Q: What does r2SCAN give for PZT 75/25 [P1, triclinic]?
A: The elastic constant C$_{24}$ is -9.6 GPa, the elastic constant C$_{25}$ is -0.6 GPa, the elastic constant C$_{26}$ is -1.6 GPa, the elastic constant C$_{34}$ is 24.0 GPa, the elastic constant C$_{35}$ is 0.8 GPa and the elastic constant C$_{36}$ is -0.9 GPa.

Q: What does r2SCAN+rVV10 give for SrLa4Se5 [C2/m]?
A: The elastic constant C$_{11}$ is 100 GPa, the elastic constant C$_{12}$ is 63.5 GPa, the elastic constant C$_{13}$ is 42.7 GPa, the elastic constant C$_{22}$ is 115 GPa, the elastic constant C$_{23}$ is 28.2 GPa and the elastic constant C$_{33}$ is 133 GPa.

Q: What does r2SCAN give for CuVF6 [P-1]?
A: The elastic constant C$_{24}$ is 4.5 GPa, the elastic constant C$_{25}$ is 5.1 GPa, the elastic constant C$_{26}$ is 2.6 GPa, the elastic constant C$_{34}$ is -20.7 GPa, the elastic constant C$_{35}$ is -6.7 GPa and the elastic constant C$_{36}$ is 4.1 GPa.

Q: What does r2SCAN give for Sc$_6$RhSb$_2$ (scandium rhodium antimonide) [P$\bar{6}$2m, hexagonal]?
A: The elastic constant C$_{11}$ is 141 GPa, the elastic constant C$_{12}$ is 55.9 GPa, the elastic constant C$_{13}$ is 55.5 GPa, the elastic constant C$_{33}$ is 116 GPa and the elastic constant C$_{44}$ is 52.9 GPa.

Task: estimate the r2SCAN result for Ca$_3$Cu$_2$Ge$_4$ (calcium copper germanide) [C2/m, monoclinic].
Answer: elastic constant C$_{44}$ 44.4 GPa, elastic constant C$_{55}$ 49.0 GPa, elastic constant C$_{66}$ 41.2 GPa, elastic constant C$_{15}$ -14.2 GPa, elastic constant C$_{25}$ -14.5 GPa and elastic constant C$_{35}$ -21.7 GPa

Task: estimate the r2SCAN+rVV10 result for RbAuS [Cmcm].
Answer: elastic constant C$_{11}$ 52.0 GPa, elastic constant C$_{12}$ 3.3 GPa, elastic constant C$_{13}$ 3.4 GPa, elastic constant C$_{22}$ 49.7 GPa, elastic constant C$_{23}$ 24.0 GPa and elastic constant C$_{33}$ 30.4 GPa

Q: What does r2SCAN+rVV10 give for C$_9$H$_9$N$_3$O$_6$RbS$_2$V [P$\bar{1}$, triclinic]?
A: The elastic constant C$_{45}$ is 2.4 GPa, the elastic constant C$_{46}$ is -2.1 GPa and the elastic constant C$_{56}$ is 0.6 GPa.

Q: What does r2SCAN+rVV10 give for C$_{28}$H$_{22}$N$_2$Nd$_2$O$_{18}$ [P$\bar{1}$, triclinic]?
A: The elastic constant C$_{45}$ is -15.0 GPa, the elastic constant C$_{46}$ is 3.5 GPa and the elastic constant C$_{56}$ is -8.6 GPa.

Q: What does r2SCAN give for Y$_3$Pd$_2$Al$_9$ intermetallic [Immm, orthorhombic]?
A: The elastic constant C$_{44}$ is 75.1 GPa, the elastic constant C$_{55}$ is 79.8 GPa and the elastic constant C$_{66}$ is 59.8 GPa.

Task: estimate the r2SCAN result for BaNb(PO$_4$)$_2$ [C2/m, monoclinic].
Answer: elastic constant C$_{44}$ 44.2 GPa, elastic constant C$_{55}$ 34.3 GPa, elastic constant C$_{66}$ 36.8 GPa, elastic constant C$_{15}$ -14.2 GPa, elastic constant C$_{25}$ -18.8 GPa and elastic constant C$_{35}$ -7.3 GPa

Q: What does r2SCAN+U give for TiTaV$_2$O$_6$ (titanium tantalum vanadium oxide) [P1, triclinic]?
A: The elastic constant C$_{11}$ is 260 GPa, the elastic constant C$_{12}$ is 128 GPa, the elastic constant C$_{13}$ is 145 GPa, the elastic constant C$_{22}$ is 284 GPa, the elastic constant C$_{23}$ is 150 GPa and the elastic constant C$_{33}$ is 267 GPa.

Q: What does r2SCAN give for Ba$_2$Gd(BO$_3$)$_2$Cl [P2$_1$/m, monoclinic]?
A: The elastic constant C$_{46}$ is -17.5 GPa.

Q: What does r2SCAN give for Ag$_2$PF$_6$ [C2/c, monoclinic]?
A: The elastic constant C$_{44}$ is 0.6 GPa, the elastic constant C$_{55}$ is 9.0 GPa, the elastic constant C$_{66}$ is 8.1 GPa, the elastic constant C$_{15}$ is 20.0 GPa, the elastic constant C$_{25}$ is 7.0 GPa and the elastic constant C$_{35}$ is -1.7 GPa.

Task: estimate the r2SCAN result for LaAu$_2$Al$_3$ intermetallic [C2/m, monoclinic].
Answer: elastic constant C$_{44}$ 62.8 GPa, elastic constant C$_{55}$ 38.8 GPa, elastic constant C$_{66}$ 50.6 GPa, elastic constant C$_{15}$ 3.9 GPa, elastic constant C$_{25}$ 2.8 GPa and elastic constant C$_{35}$ -4.6 GPa

Task: estimate the r2SCAN result for Ca2Ga3Al5 [P-4m2].
Answer: elastic constant C$_{11}$ 86.7 GPa, elastic constant C$_{12}$ 52.9 GPa, elastic constant C$_{13}$ 35.6 GPa, elastic constant C$_{33}$ 144 GPa, elastic constant C$_{44}$ 26.4 GPa and elastic constant C$_{66}$ 28.4 GPa

Task: estimate the r2SCAN result for vanadium tetraphosphide [C2/c, monoclinic].
Answer: elastic constant C$_{11}$ 239 GPa, elastic constant C$_{12}$ 66.8 GPa, elastic constant C$_{13}$ 16.0 GPa, elastic constant C$_{22}$ 191 GPa, elastic constant C$_{23}$ 2.5 GPa and elastic constant C$_{33}$ 189 GPa

Task: estimate the r2SCAN+rVV10 result for TaNi$_2$Se$_2$S [P2$_1$/m, monoclinic].
Answer: elastic constant C$_{11}$ 42.4 GPa, elastic constant C$_{12}$ 30.3 GPa, elastic constant C$_{13}$ 33.3 GPa, elastic constant C$_{22}$ 135 GPa, elastic constant C$_{23}$ 45.0 GPa and elastic constant C$_{33}$ 116 GPa

Q: What does r2SCAN+rVV10 give for BaSr$_2$As$_2$ (barium strontium arsenide) [P$\bar{3}$m1, trigonal]?
A: The elastic constant C$_{11}$ is 61.9 GPa, the elastic constant C$_{12}$ is 29.4 GPa, the elastic constant C$_{13}$ is 26.6 GPa, the elastic constant C$_{33}$ is 30.5 GPa, the elastic constant C$_{44}$ is 27.5 GPa and the elastic constant C$_{14}$ is -4.8 GPa.

Q: What does r2SCAN+U give for chromium(III) phosphate [Imma, orthorhombic]?
A: The elastic constant C$_{44}$ is 52.4 GPa, the elastic constant C$_{55}$ is 71.8 GPa and the elastic constant C$_{66}$ is 70.3 GPa.

Task: estimate the r2SCAN result for Y$_2$RhGa intermetallic [P2$_1$/m, monoclinic].
Answer: elastic constant C$_{44}$ 25.4 GPa, elastic constant C$_{55}$ 16.4 GPa, elastic constant C$_{66}$ 30.3 GPa, elastic constant C$_{15}$ -0.9 GPa, elastic constant C$_{25}$ 3.7 GPa and elastic constant C$_{35}$ -2.0 GPa

Task: estimate the r2SCAN result for TiNiPdZn intermetallic [I$\bar{4}$m2, tetragonal].
Answer: elastic constant C$_{11}$ 199 GPa, elastic constant C$_{12}$ 172 GPa, elastic constant C$_{13}$ 145 GPa, elastic constant C$_{33}$ 251 GPa, elastic constant C$_{44}$ 90.8 GPa and elastic constant C$_{66}$ 128 GPa

Q: What does r2SCAN+rVV10 give for C$_5$H$_6$LiN$_3$O$_3$ [P2$_1$/c, monoclinic]?
A: The elastic constant C$_{46}$ is -0.4 GPa.

Task: estimate the r2SCAN result for orthorhombic dicobalt phosphide.
Answer: elastic constant C$_{11}$ 217 GPa, elastic constant C$_{12}$ 152 GPa, elastic constant C$_{13}$ 167 GPa, elastic constant C$_{22}$ 323 GPa, elastic constant C$_{23}$ 160 GPa and elastic constant C$_{33}$ 428 GPa

Q: What does r2SCAN give for Ba2PtSn [P21/m] (remark: elastically unstable)?
A: The elastic constant C$_{44}$ is -3.0 GPa, the elastic constant C$_{55}$ is 14.3 GPa, the elastic constant C$_{66}$ is -2.0 GPa, the elastic constant C$_{15}$ is -3.6 GPa, the elastic constant C$_{25}$ is -5.0 GPa and the elastic constant C$_{35}$ is -2.6 GPa.

Q: What does r2SCAN give for Zr$_6$As$_2$N [C2/m, monoclinic]?
A: The elastic constant C$_{44}$ is 89.2 GPa, the elastic constant C$_{55}$ is 75.3 GPa, the elastic constant C$_{66}$ is 93.0 GPa, the elastic constant C$_{15}$ is 7.3 GPa, the elastic constant C$_{25}$ is 0.1 GPa and the elastic constant C$_{35}$ is -5.1 GPa.

Q: What does r2SCAN+rVV10 give for (O$_2$)BiF$_6$ [P$\bar{1}$, triclinic]?
A: The elastic constant C$_{24}$ is -1.0 GPa, the elastic constant C$_{25}$ is -1.8 GPa, the elastic constant C$_{26}$ is -0.7 GPa, the elastic constant C$_{34}$ is -5.4 GPa, the elastic constant C$_{35}$ is -4.1 GPa and the elastic constant C$_{36}$ is -0.2 GPa.

Task: estimate the r2SCAN result for ScTi5Ir6 [Immm].
Answer: elastic constant C$_{11}$ 329 GPa, elastic constant C$_{12}$ 159 GPa, elastic constant C$_{13}$ 194 GPa, elastic constant C$_{22}$ 369 GPa, elastic constant C$_{23}$ 170 GPa and elastic constant C$_{33}$ 323 GPa

Q: What does r2SCAN give for Ag2HgGeS4 [Pc]?
A: The elastic constant C$_{11}$ is 93.6 GPa, the elastic constant C$_{12}$ is 46.1 GPa, the elastic constant C$_{13}$ is 41.8 GPa, the elastic constant C$_{22}$ is 77.5 GPa, the elastic constant C$_{23}$ is 47.0 GPa and the elastic constant C$_{33}$ is 73.0 GPa.

Task: estimate the r2SCAN result for Ba$_3$Zn$_2$Si$_2$ (barium zinc silicide) [C2/m, monoclinic].
Answer: elastic constant C$_{44}$ 9.7 GPa, elastic constant C$_{55}$ 18.3 GPa, elastic constant C$_{66}$ 16.7 GPa, elastic constant C$_{15}$ 5.1 GPa, elastic constant C$_{25}$ 0.6 GPa and elastic constant C$_{35}$ 11.2 GPa

Task: estimate the r2SCAN+rVV10 result for SbAsO$_4$ [P2$_1$/m, monoclinic].
Answer: elastic constant C$_{44}$ 19.2 GPa, elastic constant C$_{55}$ 23.3 GPa, elastic constant C$_{66}$ 8.3 GPa, elastic constant C$_{15}$ 7.4 GPa, elastic constant C$_{25}$ 4.0 GPa and elastic constant C$_{35}$ 0.8 GPa

Task: estimate the r2SCAN+rVV10 result for NbS$_2$Br$_2$ [P$\bar{1}$, triclinic].
Answer: elastic constant C$_{44}$ 6.3 GPa, elastic constant C$_{55}$ 6.7 GPa, elastic constant C$_{66}$ 27.6 GPa, elastic constant C$_{14}$ -0.5 GPa, elastic constant C$_{15}$ 1.4 GPa and elastic constant C$_{16}$ -4.5 GPa

Task: estimate the r2SCAN+rVV10 result for C4H9N9O5 [P-1].
Answer: elastic constant C$_{44}$ 21.9 GPa, elastic constant C$_{55}$ 7.2 GPa, elastic constant C$_{66}$ 9.2 GPa, elastic constant C$_{14}$ -0.2 GPa, elastic constant C$_{15}$ 0.3 GPa and elastic constant C$_{16}$ 0.3 GPa